formula  symmetry  theory  result
orthorhombic Ba3CaMgSi2N6  Fdd2, #43  r²SCAN  volume of the unit cell 1734 Å³; number of formula units Z 8
stannite Cu2CdSnSe4  I-42m, #121  HSEsol  volume of the unit cell (Z = 2) 382.6 Å³
SiGe  P-6m2  GFN1-xTB (tight binding)  volume of the unit cell 92.72 Å³; number of atoms in the cell 4; volume per atom 23.18 Å³
hexagonal HfMn6Ga2Ge4  P6/mmm, #191  r²SCAN  volume of the unit cell (13 atoms) 184.0 Å³
tetragonal CoPd  P4/nmm, #129  MACE-MPA-0 (machine-learned potential)  volume of the unit cell (Z = 2) 53.23 Å³
tetragonal MgZn2O3  I4/mmm, #139  rigid-ion Morse (force field)  volume of the unit cell (12 atoms) 110.5 Å³; volume per atom 9.211 Å³
tetragonal Ti3Co2  P4/mmm, #123  r²SCAN  volume of the unit cell (10 atoms) 140.6 Å³
tetragonal PbO  -  PBE+D3(BJ)  volume of the unit cell 80.90 Å³; number of formula units Z 2
In3AlN4  C2/m  GFN1-xTB (tight binding)  volume of the unit cell (16 atoms) 213.9 Å³
rhombohedral Ti5CN4  R-3m, #166  PBEsol  volume of the unit cell (hexagonal axes, Z = 3) 282.7 Å³; volume per atom 9.423 Å³
tetragonal Sr4AuGa  P4/mmm, #123  r²SCAN+SOC  volume of the unit cell 220.7 Å³; number of formula units Z 1; volume per atom 36.79 Å³
monoclinic MgFe2O3  C2/m, #12  PET-OMat-S (machine-learned potential)  volume of the unit cell (Z = 4) 248.4 Å³; volume per atom 10.35 Å³
monoclinic Na2YScTe4  P2/m, #10  PET-MAD-S 1.6+D3(BJ) (machine-learned potential)  volume of the unit cell (8 atoms) 234.8 Å³
monoclinic C16H12Cl2OS  P2_1, #4  r²SCAN+rVV10  volume of the unit cell 677.8 Å³; number of formula units Z 2; volume per atom 10.59 Å³
orthorhombic VTi3C4  Cmmm, #65  PET-OMat-S (machine-learned potential)  volume of the unit cell 157.8 Å³; number of formula units Z 2; volume per atom 9.864 Å³
NbPtZn  P-6m2  PET-MAD-S 1.6 (machine-learned potential)  volume of the unit cell (3 atoms) 46.42 Å³; volume per atom 15.47 Å³